Computed values

## CaPbIn₂O₆ (calcium lead indium oxide) (R3)
DFT-r2SCAN results
number of electrons in occupied 5p states per In atom: 0.7
barycentre of the filled part of the In 5p band referenced to the valence band edge E_v: -2.49 eV
number of electrons in occupied 2p states per O atom: 5.0
barycentre of the filled part of the O 2p band referenced to the valence band edge E_v: -1.51 eV

## Y-Sc-In compound YScIn₂ (Pmmm)
DFT-r2SCAN results
number of electrons in occupied 5p states per In atom: 2.3
occupied In 5p band centre relative to E_F: -2.40 eV

## Au-In-Ga compound AuIn₂Ga₂ (P4/mbm)
DFT-r2SCAN results
number of electrons in occupied 4s states per Ga atom: 1.2
occupied Ga 4s band centre relative to E_F: -6.05 eV
number of electrons in occupied 4p states per Ga atom: 2.1
occupied Ga 4p band centre relative to E_F: -3.87 eV

## Mg₅Se₄Te (P3m1)
r2SCAN+rVV10 results
number of electrons in occupied 5s states per Te atom: 1.8
barycentre of the filled part of the Te 5s band referenced to the valence band edge E_v: -10.29 eV
number of electrons in occupied 5p states per Te atom: 5.4
barycentre of the filled part of the Te 5p band referenced to the valence band edge E_v: -1.77 eV
number of electrons in occupied 4p states per Se atom: 5.4
barycentre of the filled part of the Se 4p band referenced to the valence band edge E_v: -2.53 eV

## Zr-Ti-Zn compound ZrTi₂Zn (P4/mmm)
DFT-r2SCAN results
number of electrons in occupied 4d states per Zr atom: 3.5
occupied Zr 4d band centre relative to E_F: -1.43 eV
number of electrons in occupied 3d states per Ti atom: 3.0
occupied Ti 3d band centre relative to E_F: -1.13 eV
number of electrons in occupied 3d states per Zn atom: 9.9
occupied Zn 3d band centre relative to E_F: -6.85 eV

## La₃CrN₅ (lanthanum chromium nitride) (I4/mcm)
DFT-r2SCAN results
number of electrons in occupied 5d states per La atom: 1.4
barycentre of the filled part of the La 5d band referenced to the valence band edge E_v: -2.78 eV
number of electrons in occupied 4f states per La atom: 0.2
barycentre of the filled part of the La 4f band referenced to the valence band edge E_v: -1.70 eV
number of electrons in occupied 3d states per Cr atom: 4.1
barycentre of the filled part of the Cr 3d band referenced to the valence band edge E_v: -4.19 eV

## Ru-Pt-Zn-Al compound RuPtZnAl (F4̄3m)
DFT-r2SCAN results
number of electrons in occupied 3p states per Al atom: 2.4
occupied Al 3p band centre relative to E_F: -4.23 eV

## Cu₃Cr₈SnS₁₆ (copper chromium tin sulfide) (R3m)
DFT-r2SCAN results
number of electrons in occupied 5p states per Sn atom: 1.9
number of electrons in occupied 3p states per S atom: 4.7
occupied S 3p band centre relative to E_F: -3.58 eV